[Boltzmann equation in PET-MAD, on a structure that the potential relaxed and DFT didn't] calcium titanium platinum antimonide CaTiPt₂Sb₂ (I4̄2d), temperature: 300: mean LTC at 300 K (phonon Boltzmann equation, machine-learned force field) = 3.24 W/(m·K), lattice thermal conductivity along the most conductive direction at 300 K from the Boltzmann transport equation with a machine-learned potential = 3.24 W/(m·K), lattice thermal conductivity along the least conductive direction at 300 K (BTE, machine-learned potential) = 3.23 W/(m·K), lattice thermal conductivity anisotropy ratio κ_max/κ_min at 300 K (BTE, machine-learned potential) = 1.00, isotopically pure mean κL at 300 K (MLIP, BTE) = 3.28 W/(m·K), phonon ⟨Γ/ω⟩ at 300 K (MLIP, BTE) = 1.00 %
[Boltzmann equation in PET-MAD, on a structure that the potential relaxed and DFT didn't] Zn3Be2GeP2Se4 (P-4m2), temperature: 300: mean LTC at 300 K (phonon Boltzmann equation, machine-learned force field) = 23.71 W/(m·K), lattice thermal conductivity along the most conductive direction at 300 K from the Boltzmann transport equation with a machine-learned potential = 28.22 W/(m·K), lattice thermal conductivity along the least conductive direction at 300 K (BTE, machine-learned potential) = 14.69 W/(m·K), lattice thermal conductivity anisotropy ratio κ_max/κ_min at 300 K (BTE, machine-learned potential) = 1.92, isotopically pure mean κL at 300 K (MLIP, BTE) = 26.14 W/(m·K), phonon ⟨Γ/ω⟩ at 300 K (MLIP, BTE) = 0.64 %
[Boltzmann equation in PET-MAD, on a structure that the potential relaxed and DFT didn't] kesterite-type Cu₂ZnSiTe₄, temperature: 300: mean LTC at 300 K (phonon Boltzmann equation, machine-learned force field) = 9.16 W/(m·K), lattice thermal conductivity along the most conductive direction at 300 K from the Boltzmann transport equation with a machine-learned potential = 9.43 W/(m·K), lattice thermal conductivity along the least conductive direction at 300 K (BTE, machine-learned potential) = 9.03 W/(m·K), lattice thermal conductivity anisotropy ratio κ_max/κ_min at 300 K (BTE, machine-learned potential) = 1.04, isotopically pure mean κL at 300 K (MLIP, BTE) = 9.37 W/(m·K), phonon ⟨Γ/ω⟩ at 300 K (MLIP, BTE) = 1.13 %
[Boltzmann equation in PET-MAD, on a structure that the potential relaxed and DFT didn't] Lu2O3 (Ia-3), temperature: 300: mean LTC at 300 K (phonon Boltzmann equation, machine-learned force field) = 10.53 W/(m·K), lattice thermal conductivity along the most conductive direction at 300 K from the Boltzmann transport equation with a machine-learned potential = 10.53 W/(m·K), lattice thermal conductivity along the least conductive direction at 300 K (BTE, machine-learned potential) = 10.53 W/(m·K), lattice thermal conductivity anisotropy ratio κ_max/κ_min at 300 K (BTE, machine-learned potential) = 1.00, isotopically pure mean κL at 300 K (MLIP, BTE) = 10.53 W/(m·K), phonon ⟨Γ/ω⟩ at 300 K (MLIP, BTE) = 1.51 % [observed: thermal conductivity 12.5 W/(m K) (cubic)]